DFT results

C$_{6}$H$_{4}$Cl$_{2}$CuN$_{2}$S in P2$_{1}$/m; r2SCAN+rVV10; hole mass (along a): 0.98 m_e; hole mass (along b): 31 m_e; hole mass (normal to the ab plane): 47 m_e
C$_{2}$H$_{4}$N$_{8}$O$_{6}$ in P$\bar{1}$; r2SCAN+rVV10; hole mass (at 2° from [110]): 4.9 m_e; hole mass (at 13° from [011]): 26 m_e